compound, space group, method, volume of the conventional unit cell (hexagonal axes) [Å³], number of formula units Z
NaInO₂, #166, PBE, 157.2, 3